First-principles data

With r²SCAN+SOC, we obtain for CrNi2 (space group #139) a spin magnetisation of 0.19 T.